First-principles data

Compound & Space group & observed & Theory & Result \\
\hline
ZnP4 & P41212 & - & r2SCAN & theoretical minimum direct band gap 1.20 eV \\
Na2Al2Si3C5 & R3m & - & HSE06 & theoretical minimum direct band gap 2.19 eV; D_calc 2.87 g cm⁻³; signed distance to the hull of all other phases (positive above) 243 meV per atom \\
HgCdAsBr2 & P21/c & - & HSE06 & theoretical minimum direct band gap 2.14 eV \\
BeO2H2 & P42/nmc & - & HSE06 & theoretical minimum direct band gap 6.64 eV \\
Au2Se & Pn-3m & - & r2SCAN+rVV10 & theoretical minimum direct band gap 2.16 eV \\
MoRbBr6 & R-3m & - & r2SCAN+rVV10 & theoretical minimum direct band gap 0.20 eV \\
Zn2CdLi3Sb3 & Imm2 & - & HSE06 & theoretical minimum direct band gap 1.38 eV \\
SbNS2Cl6 & Immm & - & HSE06 & theoretical minimum direct band gap 2.62 eV \\
GaCuBr4 & P-42c & - & HSE06 & theoretical minimum direct band gap 3.40 eV; D_calc 3.97 g cm⁻³; signed distance to the hull of all other phases (positive above) -33 meV per atom \\
BaSO3 & P21/m & density 4.44 g/cm³ (monoclinic, 298 K) & PBE0 & theoretical minimum direct band gap 6.65 eV; D_calc 4.38 g cm⁻³; signed distance to the hull of all other phases (positive above) 92 meV per atom \\
PtRb2Br6 & P-3m1 & - & HSE06 & theoretical minimum direct band gap 2.37 eV; theoretical band gap including spin-orbit coupling 2.24 eV \\
ScSr2AsO6 & Fm-3m & - & r2SCAN & theoretical minimum direct band gap 4.08 eV \\